Simulation summary

[r2SCAN+rVV10] TaSe2 (Pm): energy above hull = 0.0 meV/atom, density = 8.40 g/cm³, formation energy with spin-orbit coupling = -0.941 eV/atom [experimental value: TaSe2 (α): density = 8.6 g/cm³]
[r2SCAN+U+rVV10] Cs2MnI2Cl2 (C2/m): energy above hull = 71 meV/atom, density = 4.04 g/cm³, formation energy with spin-orbit coupling = -1.679 eV/atom
[r2SCAN meta-GGA] K2BaPu2O7 (I4/mmm): energy above hull = 11 meV/atom, cohesive energy = 5.34 eV/atom, density = 6.57 g/cm³, formation energy with spin-orbit coupling = -2.885 eV/atom
[r2SCAN+U] NaNpMo2O8 (I-4): energy above hull = 3 meV/atom, density = 5.98 g/cm³
[r2SCAN+U] NiTeF6 (R-3): energy above hull = 108 meV/atom, density = 4.46 g/cm³, formation energy with spin-orbit coupling = -2.151 eV/atom
[r2SCAN+rVV10] CsTlSnCl4 (I4mm): energy above hull = 78 meV/atom, cohesive energy = 3.19 eV/atom, density = 4.02 g/cm³, formation energy with spin-orbit coupling = -1.470 eV/atom
[r2SCAN meta-GGA] Cs3P6N11 (P4132): energy above hull = 0.0 meV/atom, cohesive energy = 4.52 eV/atom, density = 4.02 g/cm³
[r2SCAN meta-GGA] K3NaOsO6 (R-3c): energy above hull = 0.0 meV/atom, cohesive energy = 4.20 eV/atom, density = 4.07 g/cm³, formation energy with spin-orbit coupling = -1.582 eV/atom